Computed values

- diamond cubic Si (Fd-3m), N on Si's site next to Sn on Si's site: r2SCAN E(d = 3.85 Å) − E(nearest pair) for q = +1 (lowest found) 0.55 eV, E(d = 4.52 Å) − E(nearest pair) for q = +1 (lowest found) 0.72 eV, E(d = 5.45 Å) − E(nearest pair) for q = +1 (lowest found) 0.67 eV
- wurtzite AlN (P63mc), O on N's site next to Sc on Al's site: r2SCAN E(d = 3.08 Å) − E(nearest pair) for q = +1 (lowest found) 0.49 eV, E(d = 3.64 Å) − E(nearest pair) for q = +1 (lowest found) 0.35 eV, E(d = 4.37 Å) − E(nearest pair) for q = +1 (lowest found) 0.33 eV
- 4H-SiC, arsenic on the silicon site complexed with oxygen on the carbon site: r2SCAN E(d = 3.61 Å) − E(nearest pair) for q = +3 (lowest found) -0.81 eV
- monoclinic ZrO2, fluorine on the oxygen site complexed with hafnium on the zirconium site: r2SCAN E(d = 4.91 Å) − E(nearest pair) for q = +1 (lowest found) -0.01 eV, E(d = 5.02 Å) − E(nearest pair) for q = +1 (lowest found) 0.00 eV
- zinc-blende InP (F-43m, No. 216), tin on the indium site complexed with an indium vacancy: r2SCAN (remark: Sn_In–v_In can rearrange into a lower defect) E(d = 5.91 Å) − E(nearest pair) for q = -2 (lowest found) 0.26 eV
- β-Ga2O3, chlorine on the oxygen site complexed with titanium on the gallium site: r2SCAN E(d = 3.53 Å) − E(nearest pair) for q = +2 (lowest found) -0.34 eV, E(d = 3.65 Å) − E(nearest pair) for q = +2 (lowest found) -0.39 eV, E(d = 4.4 Å) − E(nearest pair) for q = +2 (lowest found) -0.31 eV
- zinc-blende AlAs (F-43m), Te on As's site next to Te on As's site: r2SCAN E(d = 5.68 Å) − E(nearest pair) for q = +2 (lowest found) -0.09 eV
- baddeleyite-type HfO2, indium on the hafnium site complexed with magnesium on the hafnium site: r2SCAN E(d = 4.54 Å) − E(nearest pair) for q = -3 (lowest found) -0.07 eV
- zinc-blende ZnS (F-43m, No. 216), silver on the zinc site complexed with a zinc vacancy: r2SCAN (remark: Ag_Zn–v_Zn can rearrange into a lower defect) E(d = 5.39 Å) − E(nearest pair) for q = -3 (lowest found) -0.30 eV
- wurtzite GaN, indium on the gallium site complexed with zinc on the gallium site: r2SCAN E(d = 4.5 Å) − E(nearest pair) for q = -1 (lowest found) -0.03 eV
- rock-salt MgO, fluorine on the oxygen site complexed with an oxygen vacancy: r2SCAN E(d = 4.21 Å) − E(nearest pair) for q = +3 (lowest found) -0.04 eV
- bixbyite In2O3 (Ia-3, No. 206), nitrogen on the oxygen site complexed with titanium on the indium site: r2SCAN E(d = 3.83 Å) − E(nearest pair) for q = 0 (lowest found) 0.14 eV, E(d = 4.03 Å) − E(nearest pair) for q = 0 (lowest found) 0.21 eV, E(d = 4.28 Å) − E(nearest pair) for q = 0 (lowest found) 0.23 eV, E(d = 4.3 Å) − E(nearest pair) for q = 0 (lowest found) 0.28 eV, E(d = 4.31 Å) − E(nearest pair) for q = 0 (lowest found) 0.14 eV, E(d = 4.34 Å) − E(nearest pair) for q = 0 (lowest found) 0.13 eV